First-principles data

[r²SCAN+rVV10 with HSE06 band edges] AgInTe2 in I-42d, tetragonal, silver-on-indium antisite: (1−/0) defect level above the top of the valence band = 0.12 eV, (1−/0) defect level below the bottom of the conduction band = 0.87 eV, (2−/1−) defect level above the top of the valence band = 0.44 eV, (2−/1−) defect level below the bottom of the conduction band = 0.55 eV
[DD-RSH-CAM] molybdenite (MoS2) in P63/mmc, hexagonal, molybdenum interstitial: (2+/3+) defect level above the top of the valence band = 0.32 eV, (2+/3+) defect level below the bottom of the conduction band = 1.16 eV, (1+/2+) defect level above the top of the valence band = 0.82 eV, (1+/2+) defect level below the bottom of the conduction band = 0.65 eV
[DD-RSH-CAM] CdCN2 in R-3m, rhombohedral, silver-on-cadmium substitution (remark: further charges may be stable): (1−/0) defect level above the top of the valence band = 1.15 eV, (1−/0) defect level below the bottom of the conduction band = 3.42 eV
[r²SCAN with HSE06 band edges] marcasite-type FeSe2, phosphorus-on-selenium substitution (remark: further charges may be stable): (1−/0) defect level above the top of the valence band = 0.73 eV, (1−/0) defect level below the bottom of the conduction band = 0.86 eV
[HSE06 hybrid DFT] AgCd2GaS4 in I-42m, tetragonal, strontium-on-silver substitution: (0/1+) defect level above the top of the valence band = 2.07 eV, (0/1+) defect level below the bottom of the conduction band = 0.03 eV
[HSE06 hybrid DFT] monoclinic HfO2 in P21/c, monoclinic, chromium interstitial: (3+/4+) defect level above the top of the valence band = 0.53 eV, (3+/4+) defect level below the bottom of the conduction band = 5.19 eV, (2+/3+) defect level above the top of the valence band = 1.97 eV, (2+/3+) defect level below the bottom of the conduction band = 3.75 eV, (1+/2+) defect level above the top of the valence band = 3.83 eV, (1+/2+) defect level below the bottom of the conduction band = 1.89 eV
[HSE06 hybrid DFT] TiSnO4 in I41md, tetragonal, chlorine-on-oxygen substitution, site 8b, x/a = 0, y/b = 0.2, z/c = 0.24 (remark: further charges may be stable): (0/1+) defect level above the top of the valence band = 3.19 eV, (0/1+) defect level below the bottom of the conduction band = 0.24 eV
[r²SCAN+rVV10 with HSE06 band edges] Ta2PdS6 in C2/m, monoclinic, praseodymium-on-palladium substitution (remark: 4f levels left out): (0/1+) defect level above the top of the valence band = 0.29 eV, (0/1+) defect level below the bottom of the conduction band = 0.02 eV
[HSE06 hybrid DFT] 4H-ZnS in P63mc, S on Zn's site, site 2b at 1/3 2/3 0.25: (2−/1−) defect level above the top of the valence band = 2.31 eV, (2−/1−) defect level below the bottom of the conduction band = 1.09 eV
[HSE06 hybrid DFT] hexagonal antiperovskite Ba3SbN in P63/mmc, hexagonal, lanthanum-on-barium substitution: (0/1+) defect level above the top of the valence band = 1.43 eV, (0/1+) defect level below the bottom of the conduction band = 0.00 eV
[HSE06 hybrid DFT] Sr3Ga4O9 in P-1, triclinic, magnesium-on-gallium substitution, Wyckoff position 2i (0.39, 0.17, 0.8) (remark: further charges may be stable): (0/1+) defect level above the top of the valence band = 0.79 eV, (0/1+) defect level below the bottom of the conduction band = 3.90 eV, (1−/0) defect level above the top of the valence band = 0.96 eV, (1−/0) defect level below the bottom of the conduction band = 3.73 eV
[DD-RSH-CAM] Ag2HgSiSe2S2 in Fmm2, orthorhombic, vacancy on the selenium sublattice (remark: further charges may be stable): (0/2+) defect level above the top of the valence band = 0.63 eV, (0/2+) defect level below the bottom of the conduction band = 0.72 eV
[DD-RSH-CAM] Na3ScF6 in P21/c, interstitial H: (1−/1+) defect level above the top of the valence band = 9.84 eV, (1−/1+) defect level below the bottom of the conduction band = 4.09 eV
[r²SCAN+rVV10 with HSE06 band edges] MgHg2Se3 in Imm2, Al on Mg's site: (0/1+) defect level above the top of the valence band = 0.96 eV, (0/1+) defect level below the bottom of the conduction band = 0.01 eV
[r²SCAN with HSE06 band edges] Bi10Mo3O24 in C2, interstitial H: (0/1+) defect level above the top of the valence band = 2.72 eV, (0/1+) defect level below the bottom of the conduction band = 1.09 eV
[r²SCAN with HSE06 band edges] AgGaSiS4 in I-4, tetragonal, holmium-on-silver substitution (remark: 4f levels left out): (0/2+) defect level above the top of the valence band = 2.16 eV, (0/2+) defect level below the bottom of the conduction band = 1.40 eV, (2−/0) defect level above the top of the valence band = 3.24 eV, (2−/0) defect level below the bottom of the conduction band = 0.32 eV